Computed values

BaCdGe [P63/mmc] | r2SCAN | unit cell volume: 183.5 Å³ | number of atoms in the cell: 6
sodium iron double molybdate [C2/c] | r²SCAN+U | volume of the unit cell: 709.4 Å³ | number of atoms in the cell: 48 | volume per atom: 14.78 Å³
Mg2SnSe4 [Pnma] | r2SCAN | volume of the conventional unit cell (Z = 4): 707.3 Å³
RbLiNd2Se4 [Cmcm] | r²SCAN+rVV10 | unit cell volume: 915.5 Å³ | number of formula units Z: 4 | volume per atom: 28.61 Å³
InSiHS [Pmn21] | r²SCAN+rVV10 | unit-cell volume: 346.9 Å³ | number of atoms in the cell: 16 | volume per atom: 21.68 Å³
SrPbZrHfO6 [Pm] | PBE | cell volume V (10 atoms): 146.0 Å³
VZr2CN2 [P3m1] | PET-OMat-S (machine-learned potential) | unit cell volume: 67.42 Å³ | number of formula units Z: 1
ZrRuAl [Cmcm] | r²SCAN+SOC | cell volume V (12 atoms): 205.7 Å³
cesium tetrafluoromanganate(II) [I4/mmm] | PBEsol | unit cell volume (14 atoms): 269.6 Å³ | volume per atom: 19.26 Å³
bismuth zirconate [Fd-3m] | HSE06 | conventional cell volume (88 atoms): 1223 Å³ | volume per atom: 13.90 Å³
Nb2TaMo [C2/m] | rVV10 | cell volume: 144.0 Å³ | number of formula units Z: 2 | volume per atom: 18.00 Å³
δ-AuSn [P63/mmc] | LDA | unit-cell volume (4 atoms): 88.11 Å³
VCu3 [Fm-3m] | r2SCAN | unit cell volume (16 atoms): 190.4 Å³
YbMn2SbBi [P3m1] | MACE-MPA-0 (machine-learned potential) | unit cell volume: 131.5 Å³ | number of atoms in the cell: 5 | volume per atom: 26.30 Å³
Sr3GeO [Imma] | MACE-MPA-0+D3(BJ) (machine-learned potential) | unit cell volume (20 atoms): 498.3 Å³
TiV2O4 [Imma] | MACE-MPA-0 (machine-learned potential) (remark: doubtful) | unit cell volume: 320.6 Å³ | number of atoms in the cell: 28
GeNb9O9Cl20F [Cm] | r2SCAN | unit-cell volume: 1748 Å³ | number of formula units Z: 2
Co3PtSi8 [Pmmm] | PET-OMat-S (machine-learned potential) | unit cell volume: 163.9 Å³ | number of atoms in the cell: 12
ilmenite-type sodium manganese trichloride | r²SCAN+U+rVV10 | volume of the unit cell (hexagonal axes, 30 atoms): 686.4 Å³ | volume per atom: 22.88 Å³
SiNb2N3 [P-3m1] | PBE | unit cell volume: 117.8 Å³ | number of formula units Z: 2 | volume per atom: 9.816 Å³
Ta6FeBi2 [P-62m] | r²SCAN-L | conventional cell volume (9 atoms): 170.1 Å³ | volume per atom: 18.90 Å³
LiCu3TiS4 [P-43m] | rev-vdW-DF2 | conventional cell volume (9 atoms): 165.4 Å³
SrAu3In6 [P21/m] | r2SCAN | unit cell volume (20 atoms): 486.4 Å³ | volume per atom: 24.32 Å³
La4Ni3Ir [Pmm2] | r2SCAN | cell volume V (8 atoms): 184.7 Å³ | volume per atom: 23.09 Å³
niobium diphosphide [C2/m] | PBEsol | unit cell volume (Z = 4): 187.4 Å³ | volume per atom: 15.62 Å³
LiY3Pd2Hg2 [R-3m] | PET-OMat-S (machine-learned potential) | unit cell volume (hexagonal axes): 590.4 Å³ | number of formula units Z: 3
MgCd2Zn2Se5 [Imm2] | PET-OMat-S (machine-learned potential) | unit cell volume: 533.8 Å³ | number of formula units Z: 2
CaSc2Te4 [C2/m] | r²SCAN+rVV10 | volume of the conventional unit cell: 442.4 Å³ | number of atoms in the cell: 14
Lu2CoRhO6 [P21/c] | HSE06 | volume of the conventional unit cell (Z = 2): 209.2 Å³ | volume per atom: 10.46 Å³
BFO [R3c] | PET-OMat-S (machine-learned potential) (remark: not the ground state) | volume of the conventional unit cell (hexagonal axes): 387.9 Å³ | number of atoms in the cell: 30
ScTiN2 [P4/mmm] | PET-OMat-S (machine-learned potential) | volume of the conventional unit cell (4 atoms): 41.92 Å³
CaLuB6C6 [R3m] | PBEsol | volume of the unit cell (hexagonal axes, 42 atoms): 401.5 Å³ | volume per atom: 9.560 Å³